r2SCAN predicts that NiCrSi [Pnma] (no spin) has a density of 6.76 g cm⁻³, a cohesive energy per atom of 4.48 eV per atom and an electronic DOS g(E_F) of 1.12 per eV per atom.
r2SCAN gives NaCaSiO4H [P2_1] a density of 2.80 g cm⁻³, a decomposition energy ΔE_d (compound minus competing phases) of -9 meV per atom and a cohesive energy per atom of 5.32 eV per atom.
r2SCAN+rVV10 predicts that EuGeF6 [R-3m] has a density of 5.75 g cm⁻³, a decomposition energy ΔE_d (compound minus competing phases) of -9 meV per atom and a cohesive energy per atom of 4.80 eV per atom.
r2SCAN predicts that Cs2HgSn [Cmcm] has a density of 5.20 g cm⁻³ and a cohesive energy per atom of 1.62 eV per atom.
r2SCAN+rVV10 gives rubidium dititanate (Rb2Ti2O5) [C2/m] a density of 3.91 g cm⁻³ and a cohesive energy per atom of 5.81 eV per atom.
r2SCAN predicts that NaLi3S2O8 [P-3] has a density of 2.68 g cm⁻³, a decomposition energy ΔE_d (compound minus competing phases) of 30 meV per atom and a cohesive energy per atom of 4.46 eV per atom.
r2SCAN predicts that NbZrB4 [P6/mmm] has a density of 6.47 g cm⁻³, a decomposition energy ΔE_d (compound minus competing phases) of -2 meV per atom, a cohesive energy per atom of 7.06 eV per atom and an electronic DOS g(E_F) of 0.23 per eV per atom.
r2SCAN gives In2YLi [Fm-3m] a density of 5.72 g cm⁻³, a decomposition energy ΔE_d (compound minus competing phases) of 59 meV per atom, a cohesive energy per atom of 3.10 eV per atom and an electronic DOS g(E_F) of 0.30 per eV per atom.
r2SCAN gives Ga2PdTb [Cmcm] a density of 9.16 g cm⁻³, a decomposition energy ΔE_d (compound minus competing phases) of -19 meV per atom and an electronic DOS g(E_F) of 0.40 per eV per atom.
r2SCAN+rVV10 predicts that RhAgF4 [P-42_1m] has a density of 5.57 g cm⁻³ and a cohesive energy per atom of 3.59 eV per atom.
r2SCAN gives SrCs2Ge4 [I-4] a density of 4.00 g cm⁻³, a decomposition energy ΔE_d (compound minus competing phases) of 95 meV per atom and a cohesive energy per atom of 3.00 eV per atom.
r2SCAN+D4 gives Ra2P2PoS5 [P-1] a density of 5.03 g cm⁻³.
r2SCAN gives SnIn4Zr2Mg [I4/mmm] a density of 7.33 g cm⁻³, a decomposition energy ΔE_d (compound minus competing phases) of 110 meV per atom, a cohesive energy per atom of 3.50 eV per atom and an electronic DOS g(E_F) of 0.55 per eV per atom.
r2SCAN gives GaLiSi2N4 [I-42m] a density of 4.02 g cm⁻³, a decomposition energy ΔE_d (compound minus competing phases) of 95 meV per atom and a cohesive energy per atom of 5.17 eV per atom.
r2SCAN+rVV10 predicts that Na4SrAs2 [R-3m] has a density of 3.12 g cm⁻³, a decomposition energy ΔE_d (compound minus competing phases) of 38 meV per atom and a cohesive energy per atom of 2.53 eV per atom.
r2SCAN gives rutile iron dioxide a density of 4.94 g cm⁻³ and a cohesive energy per atom of 4.87 eV per atom.
r2SCAN+rVV10 predicts that CsHfIO6 [P4122] has a density of 6.22 g cm⁻³, a decomposition energy ΔE_d (compound minus competing phases) of 38 meV per atom and a cohesive energy per atom of 4.75 eV per atom.
r2SCAN gives TaK2Br6 [I4/mmm] a density of 4.18 g cm⁻³ and a cohesive energy per atom of 3.43 eV per atom.
PBE gives BiCuBa [P6_3/mmc] a density of 7.21 g cm⁻³, a decomposition energy ΔE_d (compound minus competing phases) of 33 meV per atom, a cohesive energy per atom of 3.21 eV per atom and an electronic DOS g(E_F) of 0.06 per eV per atom.
PBE predicts that OsWHf [Cmmm] has a density of 18.08 g cm⁻³, a decomposition energy ΔE_d (compound minus competing phases) of 61 meV per atom, a cohesive energy per atom of 8.12 eV per atom and an electronic DOS g(E_F) of 0.29 per eV per atom.
r2SCAN gives BeNb2Ge [P2_1/m] a density of 7.55 g cm⁻³, a cohesive energy per atom of 5.64 eV per atom and an electronic DOS g(E_F) of 0.222 per eV per atom.
r2SCAN gives Ca3SnH2 [Cmcm] a density of 3.04 g cm⁻³, a decomposition energy ΔE_d (compound minus competing phases) of -30 meV per atom and a cohesive energy per atom of 3.11 eV per atom.
r2SCAN gives RhCaSi3 [I4mm] a density of 4.41 g cm⁻³, a cohesive energy per atom of 4.95 eV per atom and an electronic DOS g(E_F) of 0.366 per eV per atom.
r2SCAN gives ZrRb4O4 [P-42_1c] a density of 4.11 g cm⁻³, a decomposition energy ΔE_d (compound minus competing phases) of 32 meV per atom and a cohesive energy per atom of 4.39 eV per atom.
r2SCAN+rVV10 predicts that rock-salt CsCl [Fm-3m] has a density of 3.37 g cm⁻³, a decomposition energy ΔE_d (compound minus competing phases) of 39 meV per atom and a cohesive energy per atom of 3.35 eV per atom. Experimentally, it has a density of 3.23 g/cm³ (halite type, high-temperature phase). Experimentally, CsCl (Pm-3m) has a cohesive energy of 648 kJ/mol (heats of formation).
r2SCAN predicts that Y2Ce3O9 [C2] (no spin) has a density of 6.21 g cm⁻³ and a cohesive energy per atom of 7.00 eV per atom.
r2SCAN gives RuGdSi [P4/nmm] a density of 8.08 g cm⁻³, a decomposition energy ΔE_d (compound minus competing phases) of -43 meV per atom, a cohesive energy per atom of 5.85 eV per atom and an electronic DOS g(E_F) of 0.48 per eV per atom.
r2SCAN predicts that strontium lanthanum gallate (SrLaGaO4) [I4mm] has a density of 6.42 g cm⁻³, a decomposition energy ΔE_d (compound minus competing phases) of -5 meV per atom and a cohesive energy per atom of 5.84 eV per atom. Experiment gives SrLaGaO4 (K2NiF4 type, I4/mmm) a density of 6.388 g/cm³.
r2SCAN+rVV10 gives Ir2MgLi2 [I4/mmm] a density of 9.41 g cm⁻³, a cohesive energy per atom of 4.11 eV per atom and an electronic DOS g(E_F) of 0.737 per eV per atom.
r2SCAN gives ZnCuO2 [P4_2/mmc] a density of 5.87 g cm⁻³ and a decomposition energy ΔE_d (compound minus competing phases) of 48 meV per atom.
r2SCAN predicts that LiAsCl6 [R-3] has a density of 2.704 g cm⁻³, a mean nearest-neighbour (NN) spacing of 2.312 Å, a cell parameter a of 6.130 Å, a lattice constant c of 16.68 Å and a mean first-shell distance ⟨R⟩ for the Cl site of 2.268 Å.
r2SCAN predicts that RhFe6As [I4/mmm] has a density of 8.36 g cm⁻³, a decomposition energy ΔE_d (compound minus competing phases) of 110 meV per atom, a cohesive energy per atom of 4.58 eV per atom and an electronic DOS g(E_F) of 0.43 per eV per atom.